DFT results

Pt3CoFe2 in Cmmm, orthorhombic; DFT-r2SCAN; elastic constant (C44): 104 GPa; elastic constant (C55): 104 GPa; elastic constant (C66): 167 GPa